With r2SCAN+rVV10, we obtain for UCoGa5 (space group P4/mmm, No. 123) a volume of the unit cell of 115.7 Å³ and a number of formula units Z of 1.
Calculations on MgIrAs2Se6 (space group P21, No. 4) with r2SCAN+rVV10 yield a volume of the unit cell (80 atoms) of 1717 Å³ and a volume per atom of 21.46 Å³.
Calculations on rock-salt silver fluoride with DFT-PBEsol yield a volume of the unit cell (Z = 4) of 116.9 Å³.
Calculations on MgIrSn (space group P4/nmm, No. 129) with MACE-MPA-0 (machine-learned potential) yield a volume of the unit cell (Z = 2) of 118.5 Å³.
With PBE+D3(BJ), we obtain for AuAlSSe (space group Pmm2) a volume of the unit cell of 82.57 Å³ and a number of atoms in the cell of 4.
With DFT-r2SCAN, we obtain for BaMg4Ga2Sn (space group P4/mmm, No. 123) a volume of the unit cell (8 atoms) of 205.9 Å³.
Calculations on MgY2O4 (space group Cmce, No. 64) with DFT-r2SCAN yield a volume of the unit cell of 341.9 Å³ and a number of formula units Z of 4.
With EAM (force field), we obtain for Ti2TaMoPt4Al8 (space group Fmm2) a volume of the unit cell (64 atoms) of 1038 Å³.
Calculations on AcCl2F (space group P63/mmc, No. 194) with r2SCAN+rVV10 yield a volume of the unit cell (Z = 2) of 200.2 Å³ and a volume per atom of 25.02 Å³.
With DFT-r2SCAN, we obtain for Lu4Ni2PbGe4 (space group C2/m, No. 12) a volume of the unit cell of 420.2 Å³, a number of atoms in the cell of 22 and a volume per atom of 19.10 Å³.
Calculations on SrCaMgP2 (space group Cmc21, No. 36) with DFT-PBEsol yield a volume of the unit cell of 483.7 Å³, a number of formula units Z of 4 and a volume per atom of 24.18 Å³.
With rMS-RPBEl, we obtain for PdPtSn2 (space group Pmn21) a volume of the unit cell of 154.8 Å³ and a number of atoms in the cell of 8.
With DFT-r2SCAN, we obtain for Lu3C2Cl (space group P-3m1) a volume of the unit cell (Z = 1) of 102.9 Å³ and a volume per atom of 17.15 Å³.
Calculations on AlGa5N6 (space group Cm, No. 8) with DFT-PBE yield a volume of the unit cell (Z = 2) of 277.7 Å³.
Calculations on scandium(III) telluride (Sc2Te3) (space group R-3c, No. 167) with DFT-r2SCAN yield a volume of the unit cell (hexagonal axes) of 915.9 Å³ and a number of formula units Z of 6.
With DFT-PBE, we obtain for RbMnS2 (space group C2/m, No. 12) a volume of the unit cell of 178.8 Å³ and a number of atoms in the cell of 8.